Simulation summary

crystal & space group & case & theory & remark & result \\
\hline
Ga2O5Zn2 & R3m & Cu interstitial defect & a hydrogen-like model (on r2SCAN's band mass) & a hydrogen-like estimate & position of the defect's donor level below E_CBM 0.02 eV \\
Mg3O5Zn2 & C2/m & Cr atom occupying a Mg lattice site & r2SCAN, against HSE06's band edges & - & position of the defect's donor level below E_CBM 0.23 eV; depth of the deepest chromium defect level 0.75 eV \\
olivine-type GeMg2S4 & - & P atom occupying a S lattice site & r2SCAN, against HSE06's band edges & - & position of the defect's donor level below E_CBM 2.01 eV; acceptor ionization energy 1.82 eV; ionization energy of the deepest defect level, measured from the nearer band edge 1.68 eV \\
O4SiZn2 phase II & - & Rh atom occupying a Si lattice site & r2SCAN, against HSE06's band edges & - & position of the defect's donor level below E_CBM 2.73 eV; acceptor ionization energy 3.32 eV; ionization energy of the deepest defect level, measured from the nearer band edge 2.01 eV \\